Simulation summary

With r2SCAN, we obtain for FePS (space group Pmn21) a mean phonon frequency ⟨ω⟩ for Fe atoms of 275 cm⁻¹, a mean phonon frequency ⟨ω⟩ for P atoms of 337 cm⁻¹ and a mean phonon frequency ⟨ω⟩ for S atoms of 337 cm⁻¹. Calculations on CdCa2Sb2 (space group Pnma) with r²SCAN+rVV10 yield a mean phonon frequency ⟨ω⟩ for Ca atoms of 151 cm⁻¹, a mean phonon frequency ⟨ω⟩ for Cd atoms of 96 cm⁻¹ and a mean phonon frequency ⟨ω⟩ for Sb atoms of 104 cm⁻¹. Calculations on ordered Hg0.5Cd0.5Se (space group P3m1) with r²SCAN+rVV10 yield a mean phonon frequency ⟨ω⟩ for Hg atoms of 58 cm⁻¹, a mean phonon frequency ⟨ω⟩ for Cd atoms of 98 cm⁻¹ and a mean phonon frequency ⟨ω⟩ for Se atoms of 146 cm⁻¹. With r2SCAN, we obtain for LaTeO4F (space group C2/m) a mean phonon frequency ⟨ω⟩ for La atoms of 136 cm⁻¹, a mean phonon frequency ⟨ω⟩ for Te atoms of 232 cm⁻¹, a mean phonon frequency ⟨ω⟩ for O atoms of 395 cm⁻¹ and a mean phonon frequency ⟨ω⟩ for F atoms of 237 cm⁻¹.